Calculated properties

Br2Cl2F4KRb3 [#38] by DFT-PBEsol (remark: doubtful) -> harmonic average of the effective mass of holes over crystal directions 2.856 m_e
Ba4BrIN2 [#166] by SCAN -> harmonic average of the effective mass of holes over crystal directions 1.598 m_e
C28H12F4N4O2S2 [#2], at 1 GPa by HSE06+D3(BJ) (remark: doubtful) -> harmonic average of the effective mass of holes over crystal directions 1.215 m_e
Na2B2ZrO6 [R-3m] by DFT-PBEsol -> harmonic average of the effective mass of holes over crystal directions 1.718 m_e
ClLa2O4Y [#123] by DFT-HSE06 (remark: doubtful) -> harmonic average of the effective mass of holes over crystal directions 1.726 m_e
AgAuBr6K8 [#71] by DFT-r2SCAN (remark: doubtful) -> harmonic average of the effective mass of holes over crystal directions 1.801 m_e
C10H12P2O4 [#2], at 1 GPa by DFT (LDA) -> harmonic average of the effective mass of holes over crystal directions 1.825 m_e
AgLaOSe [#129] by DFT-r2SCAN -> harmonic average of the effective mass of holes over crystal directions 0.537 m_e
wurtzite zinc telluride [#186], +1% uniaxial strain along [11-20] by GLLB-SC -> harmonic average of the effective mass of holes over crystal directions 0.285 m_e; vs experiment: unstrained ZnTe (phase not stated): hole mass 0.6 m_e (directional geometric average mass)
CsSb2TlZn2 [#164] by PBEsol+U -> harmonic average of the effective mass of holes over crystal directions 0.323 m_e
zirconium germanate (ZrGeO4) [#125] by DFT-HSE06 (remark: doubtful) -> harmonic average of the effective mass of holes over crystal directions 2.069 m_e
MgSSeTe2Zn3 [#25] by MGGAC -> harmonic average of the effective mass of holes over crystal directions 0.432 m_e
Ba4Ca2GeSnTe8 [#12], +1.5% shear strain between [001] and [010] by DFT-PBEsol (remark: doubtful) -> harmonic average of the effective mass of holes over crystal directions 0.959 m_e
BiLuO4 [#13] by DFT-r2SCAN (remark: doubtful) -> harmonic average of the effective mass of holes over crystal directions 1.209 m_e
Na2S3Si [#36] by DFT-r2SCAN -> harmonic average of the effective mass of holes over crystal directions 1.296 m_e
CaO4Zn3 [#38] by PBEsol+D3(BJ) (remark: doubtful) -> harmonic average of the effective mass of holes over crystal directions 0.767 m_e
Ca2GeN4Si [#82] by BLYP (remark: doubtful) -> harmonic average of the effective mass of holes over crystal directions 1.375 m_e
Ag4Zn2TiGeS8 [C2] by DFT-PBEsol -> harmonic average of the effective mass of holes over crystal directions 1.211 m_e
sodium cyanide (NaCN) [#160] by DFT-r2SCAN (remark: doubtful) -> harmonic average of the effective mass of holes over crystal directions 5.364 m_e
Mg3In2O6 [R3m] by LMBJ (remark: doubtful) -> harmonic average of the effective mass of holes over crystal directions 2.916 m_e
ScInPbBr6 [P312] by WC -> harmonic average of the effective mass of holes over crystal directions 1.504 m_e, isotropic shear modulus μ (Hill approximation) 4.65 GPa, E_Hill 13.04 GPa, second-order elastic constant C44 7.48 GPa, polycrystalline transverse sound velocity 1.001 km s⁻¹
BaSi7P10 [P1], +1.6% biaxial strain in the (001) plane by DFT-r2SCAN (remark: doubtful) -> harmonic average of the effective mass of holes over crystal directions 1.400 m_e
BaS4SnSr [#107] by TASK -> harmonic average of the effective mass of holes over crystal directions 1.008 m_e
CHF3 [#173], at 3 GPa by SCAN (remark: doubtful) -> harmonic average of the effective mass of holes over crystal directions 7.123 m_e